r²SCAN run on Hf₄Ir₇Ga₆ in Im-3m, no. 229 finished: Ga NQCC (absolute value) = 13.5 MHz, highest ν_NQR(Ga) = 6.76 MHz
r²SCAN+rVV10 run on TlCrHfSe₄ in P2/m, no. 10 finished: mh* (3° from a) = 0.23 m_0, mh* (∥ b) = 0.63 m_0, hole effective mass mh* at 3° from the (001) normal = 8.3 m_0
r²SCAN run on Sc2MnRu5B2 in P4/mbm finished: closest Ru–B contact distance = 2.18 Å, closest Mn–Ru contact distance = 2.58 Å, closest Sc–B contact distance = 2.64 Å
r²SCAN+SOC run on FePd₃Pt₄ in C2/m, no. 12 finished: magnetocrystalline anisotropy coefficient = 3.17 MJ/m³, magnetic hardness parameter κ = 3.42, upper bound on (BH)_max = 68 kJ/m³, spin magnetization μ₀M = 0.58 T
r²SCAN run on NaTl2BiF6 in C2/c finished: rigidity modulus = 14 GPa, E = 37 GPa
r²SCAN+rVV10 run on CrPTeS₃ in C2/m, no. 12, absolute temperature 600 K finished: 50% thermal conductivity accumulation frequency = 37 cm-1, 90% thermal conductivity accumulation frequency = 85 cm-1
HSE06 run on LaIn₂Al₂ in I4/mmm, no. 139 finished: average DOS within approximately ±0.2 eV of the Fermi level = 0.478 states/eV per atom
r²SCAN run on Ti₃Fe₂Zn in P4/mmm, no. 123 finished: calculated band-gap energy = 0.00 eV